{"compound": "Ta3Al2C", "space_group": "P4132", "system": "at 600 K", "method": "DFT (r2SCAN)", "3rd-order/2nd-order force ratio in percent for thermal displacements with classical statistics": 16, "percent 4-phonon contribution to τ⁻¹ of heat-carrying phonons": 4, "percent of lattice heat conduction due to interband phonon tunneling": 3}
{"compound": "Ba2O6ThTi", "space_group": "P4/mmm", "method": "hybrid DFT (HSE06)", "calculated energy gap [eV]": 3.87}